First-principles data

| Compound | Symmetry | Functional | Wave-like tunneling fraction of κL at room temperature from the Boltzmann transport equation with HSE06 [%] | HSE06 anisotropy ratio (max/min) of the lattice thermal conductivity at room temperature | HSE06 lattice thermal conductivity along the least conductive direction at room temperature [W m⁻¹ K⁻¹] | Mean relative phonon linewidth at room temperature (HSE06) [%] | Mean phonon thermal conductivity at room temperature from Boltzmann transport with the HSE06 hybrid functional [W m⁻¹ K⁻¹] |
|---|---|---|---|---|---|---|---|
| ilmenite-type ZnGeO3 | R-3, No. 148 | Boltzmann equation in the hybrid HSE06 | 4.26 | 1.59 | 6.38 | 1.9 | 8.91 |